At the r²SCAN with HSE06 band edges level, a Si-for-Ga substitution in CuPt-ordered Ga2AsP (3a site at (0, 0, 0)) shows an E(0/+) - E_VBM of 1.84 eV and an E_CBM - E(0/+) of 0.01 eV.
At the r2SCAN level, Ca4AgSn3 (space group P4/mmm) shows a bare conduction-electron plasma energy E_p of 4.33 eV, a ħω of the lowest plasmon of 11.74 eV, a plasmonic FOM (−Re ε/Im ε) at 633 nm of 0.42, a solar-weighted absorptance of an optically thick sample of 36 %, a visible light transmission (VLT) through a 10 nm film of 33 % and a spectral width of the hyperbolic regime of 0.00 eV.
At the r2SCAN level, Sr2PdAgP2 (space group P-6m2) shows a real part ε_1 of the complex permittivity for 633 nm light of 6.3 and an imaginary part of the dielectric function at 633 nm of 4.7.
At the r2SCAN level, PrPt (space group Pnma) shows a bare conduction-electron plasma energy E_p of 3.76 eV, a minimum Drude plasma frequency over polarization directions of 3.06 eV, a ħω of the lowest plasmon of 11.65 eV, a solar-weighted absorptance of an optically thick sample of 47 %, a visible light transmission (VLT) through a 10 nm film of 27 % and a spectral width of the hyperbolic regime of 0.00 eV.
At the GAM level, a Ga-for-Zn substitution (site 2 of 2) in CdZn2Te3 (space group C2221) (site fraction 1/8) (remark: doubtful: it includes the strain energy of another functional's geometry) shows a substitution energy of 0.55 eV.
According to TASK, Ca2SeF2 (space group P-3m1) (using the Ca2SF2 cell parameters) has a conduction-band effective mass of 0.78 m0.
At the r²SCAN+rVV10 level, TlSmTe2 (space group R-3m) shows a hole effective mass m_h* in the (001) plane of 0.25 m0 and a m_h* along c of 0.18 m0.
According to HSE06, a Ti-for-Nb substitution in Ba2Nb2O7 (space group Cmc21) (4a site at (0, 0.44, 0.99)) has an E(+/2+) - E_VBM of 1.02 eV, an E_CBM - E(+/2+) of 3.24 eV, an E(-/+) - E_VBM of 1.09 eV and an E_CBM - E(-/+) of 3.17 eV.
At the HSE06 level, the (110) Ag2CdGeS4 surface (space group Pna21) (top layer S, then Ag3GeS, from the bulk band edges) shows a surface electron affinity of 4.63 eV.
At the r2SCAN level, YbAuCd (space group Pnma) shows a bulk modulus K of 70 GPa.
According to r2SCAN, MgV4Ru5 (space group P4/mmm) has a bare conduction-electron plasma energy E_p of 3.71 eV, a minimum Drude plasma frequency over polarization directions of 1.61 eV, a ħω of the lowest plasmon of 11.52 eV, a solar-weighted absorptance of an optically thick sample of 37 %, a visible light transmission (VLT) through a 10 nm film of 9 % and a spectral width of the hyperbolic regime of 0.00 eV.
At the r2SCAN level, NbO deposited on AlGaSb2 (110) shows an interfacial energy σ of -0.34 J/m^2.
According to r2SCAN, Tb3Au3Ga8 (space group Immm) has a mean Bader effective charge Q_B of Tb of 1.54 e, a mean Bader effective charge Q_B of Au of -0.88 e and a mean Bader effective charge Q_B of Ga of -0.25 e.
According to rSCAN, BaOsTeO6 (space group P312) has a maximum local spin moment of 1.557 μ_B.
According to r²SCAN + SOC, K2NaCrCl6 (space group Fm-3m) has a m_orb(Cr) for M ∥ c of -0.018 μ_B and a Cr orbital moment for magnetization along the a axis of -0.018 μ_B.
According to PET-OMAD-S (machine-learned potential), W2TiAl (space group P42/mmc) has a ΔH_f of -0.13 eV per atom.
According to r²SCAN+rVV10, Ba4SiP4 (space group P-43n) has an average Bader volume of Ba of 29.0 Å^3, an average Bader volume of Si of 9.6 Å^3 and an average Bader volume of P of 37.5 Å^3.
At the HSE06 + SOC level, electron transport in Cu2MgSnTe4 (space group I-4) shows a thermoelectric power at 900 K and a carrier density of 1e+18 cm⁻³ of -176 uV/K, a thermoelectric power at 900 K and a carrier density of 1e+19 cm⁻³ of -339 uV/K, a thermoelectric power at 900 K and a carrier density of 1e+20 cm⁻³ of -191 uV/K and a thermoelectric power at 900 K and a carrier density of 1e+21 cm⁻³ of -84 uV/K.
At the r2SCAN level, Mg2Zr3PdPt2Al (space group Amm2) shows a ρλ product along the least favorable axis of 32.2 ×10⁻¹⁶ Ω m².
At the r2SCAN level, SrGa2Si2O8 (space group C2/c) shows a Fröhlich coupling constant α for electrons of 3.27, a conduction-band polaron binding energy of 155 meV, an e⁻ polaron eff. mass of 0.94 m0 and an average LO phonon energy of 45 meV.
According to r2SCAN, CuAg4 (space group P4/nmm) has a d_NN(Cu–Cu) of 2.46 Å, a Cu–Ag nearest-neighbor distance of 2.69 Å and a d_NN(Ag–Ag) of 2.89 Å.
According to r²SCAN + SOC, electron transport in TlAgSe (space group Pnma) (remark: The undoped crystal's own electrons and holes change the coefficient by 10 μV/K or more up to 10¹⁹ per cm³ at 900 K, and the second set's often at heavier doping and lower temperature too. Those values hang on the gap, and on giving electrons and holes the same relaxation time. r2SCAN usually makes a gap too narrow. HSE06 gives these bands a gap of 0.99 eV) has a maximum PF/τ at 300 K of 12 ×10¹⁰ W/(m K² s), a maximum PF/τ at 600 K of 37 ×10¹⁰ W/(m K² s) and a maximum PF/τ at 900 K of 65 ×10¹⁰ W/(m K² s).
According to r2SCAN, MgHfRhZn (space group F-43m) has a real part ε_1 of the complex permittivity for 633 nm light of 0.75 and an imaginary part of the dielectric function at 633 nm of 7.2.
At the r2SCAN level, an isolated Si solute atom in Zr3Al3C5 (space group P63/mmc) (remark: it replaces Al) shows a dissolution enthalpy under solute-saturated conditions of 0.47 eV and a ΔV of -2.2 Å³ per solute atom.